1. CdHgSSe (space group Ima2, #46), under biaxial strain of +3% in the (001) plane: r2SCAN meta-GGA longest distance from Hg to its first shell of neighbours 2.679 Å, strain normal to the (001) plane -4.654 %